DFT results

When Ca$_{2}$GeS$_{4}$ [Pnma] is calculated with r2SCAN+rVV10, the conventional cell volume (28 atoms) is 700.0 Å³ and the volume per atom is 25.00 Å³.
We ran DFT (r2SCAN) on MnCoGe$_{2}$ [Pmmm] and found that its conventional cell volume (24 atoms) is 347.8 Å³.
We ran DFT (r2SCAN) on NaAu2 [Fd-3m] and found that its conventional cell volume is 483.1 Å³ and its number of formula units Z is 8.
When AgCl (silver(I) chloride) [P6$_{3}$mc] is calculated with SevenNet-l3i5 (machine-learned potential), the conventional cell volume is 110.8 Å³ and the number of formula units Z is 2.
When MgHgZn3S3Te2 [Cm] is calculated with MACE-MPA-0+D3(BJ) (machine-learned potential), the conventional cell volume is 489.2 Å³ and the number of atoms in the cell is 20.
We ran hybrid DFT (HSE06) on NbCo2B4 [Immm] and found that its conventional cell volume is 115.4 Å³ and its number of formula units Z is 2.
When YIn$_{4}$N$_{5}$ [R3m] is calculated with DFT (r2SCAN), the conventional cell volume (hexagonal axes) is 466.8 Å³ and the number of formula units Z is 3.
When Ga2TeSSe [Cc] is calculated with WC, the conventional cell volume is 567.0 Å³, the number of atoms in the cell is 20 and the volume per atom is 28.35 Å³.
When Cu$_{2}$Ta$_{2}$Se$_{5}$ [P312] is calculated with r2SCAN+rVV10, the conventional cell volume (54 atoms) is 1077 Å³ and the volume per atom is 19.94 Å³.
We ran DFT (r2SCAN) on SrMg$_{2}$Pd [Cmcm] and found that its conventional cell volume (16 atoms) is 405.6 Å³.
When Co$_{2}$GaGe$_{2}$ [P$\bar{3}$m1] is calculated with DFT (LDA), the conventional cell volume (Z = 1) is 65.03 Å³.
When Na$_{4}$CrO$_{4}$ [P$\bar{1}$] is calculated with DFT (r2SCAN), the conventional cell volume (Z = 2) is 242.5 Å³ and the volume per atom is 13.47 Å³.
We ran PET-MAD-S 1.6 (machine-learned potential) on Ga$_{3}$AlPBi$_{3}$ [Pmm2] and found that its conventional cell volume is 230.5 Å³ and its number of atoms in the cell is 8.
We ran DFT (r2SCAN) on LiTh$_{2}$Ir$_{4}$Si$_{3}$ [P$\bar{4}$m2] and found that its conventional cell volume (10 atoms) is 172.3 Å³.
We ran r2SCAN+SOC on Ti$_{3}$Si$_{3}$Mo$_{2}$Ru$_{4}$ [I4/mmm] and found that its conventional cell volume (24 atoms) is 330.0 Å³ and its volume per atom is 13.75 Å³.
We ran rigid-ion Morse (force field) on Mg2Zn3O5 [R3m] and found that its conventional cell volume (hexagonal axes, 30 atoms) is 355.0 Å³ and its volume per atom is 11.83 Å³.
When Ta$_{2}$CdC [P6$_{3}$/mmc] is calculated with DFT (r2SCAN), the conventional cell volume is 123.7 Å³, the number of formula units Z is 2 and the volume per atom is 15.46 Å³.
When Sn$_{5}$As$_{6}$ [P$\bar{3}$m1] is calculated with DFT (r2SCAN), the conventional cell volume is 316.5 Å³, the number of formula units Z is 1 and the volume per atom is 28.77 Å³.
When wurtzite ZnSe [P63mc] is calculated with r2SCAN+rVV10, the conventional cell volume (Z = 2) is 89.80 Å³.
When Sr$_{2}$Mg$_{2}$Rh [P2$_{1}$/m] is calculated with DFT (r2SCAN), the conventional cell volume (10 atoms) is 315.6 Å³ and the volume per atom is 31.56 Å³.
We ran PET-OMat-S (machine-learned potential) on TiV$_{3}$ [Cmcm] and found that its conventional cell volume is 230.6 Å³, its number of formula units Z is 4 and its volume per atom is 14.41 Å³.
We ran DFT (PBEsol) on Ba$_{2}$LuPO$_{6}$ [Fm$\bar{3}$m] and found that its conventional cell volume is 496.9 Å³, its number of atoms in the cell is 40 and its volume per atom is 12.42 Å³.
When Cs2SrSn2Se4 [C2/m] is calculated with DFT (r2SCAN), the conventional cell volume (Z = 2) is 639.4 Å³.
When LiGaTe$_{2}$ (lithium gallium ditelluride) [R$\bar{3}$m] is calculated with DFT (r2SCAN), the conventional cell volume (hexagonal axes, 12 atoms) is 298.3 Å³.